Calculated properties

Task: estimate the r2SCAN result for V2Rh [C2/m].
Answer: net magnetic moment 0.0 μB per atom

Q: What does SCAN give for Rh3CoAl4 [P4/mmm, #123]?
A: The net magnetic moment is 0.1 μB per atom.

Q: What does r2SCAN give for Nb2MnAl3 [P6_3/mmc, #194]?
A: The net magnetic moment is 0.0 μB per atom.

Task: estimate the r2SCAN result for CrTiSi3C5 [P3m1, #156] (-1% biaxial strain in the (0001) plane).
Answer: net magnetic moment 0.2 μB per atom

Q: What does rVV10 give for C8H32B6CrO2 [P21/c] (at 4.5 GPa) (remark: not the ground state; doubtful: a reported test of magnetic order or of stability may not show what is said of it)?
A: The net magnetic moment is 0.0 μB per atom.

Q: What does mBEEF give for Mn4GaGe3 [R3]?
A: The net magnetic moment is 1.3 μB per atom.

Q: What does r2SCAN give for SrAg2Ge2 [I4/mmm]?
A: The net magnetic moment is 0.0 μB per atom.

Task: estimate the HSEsol result for NaIn26As26I [R3m, #160].
Answer: net magnetic moment 0.0 μB per atom